Calculated properties

LDA predicts that BaZnP2O7 (P-1) has a unit cell volume (22 atoms) of 272.8 Å³.
r²SCAN predicts that Zn₂SnSe₂S₂ (P2) has a unit cell volume of 167.2 Å³ and a number of atoms in the cell of 7.
r²SCAN predicts that ZrMoMn (Cmcm) has a unit cell volume (Z = 8) of 408.7 Å³.
LDA gives GeBi₂Te₄ (R3̄m) a unit cell volume (hexagonal axes, 21 atoms) of 651.3 Å³ and a volume per atom of 31.01 Å³.
AM05 predicts that ordered PtIn₁.₅Al₀.₅ (Cmmm) has a unit cell volume of 494.4 Å³, a number of atoms in the cell of 24 and a volume per atom of 20.60 Å³.
BEEF-vdW gives BaPd(IO₃)₄ (P1) a unit cell volume of 333.4 Å³ and a number of atoms in the cell of 18.
PET-OMAD-S (machine-learned potential) gives CaAgPtGe₂ (I4̄m2) a unit cell volume (Z = 2) of 190.1 Å³.
optB86b-vdW predicts that NaTl (P6₃/mmc) has a unit cell volume of 241.0 Å³ and a number of formula units Z of 4.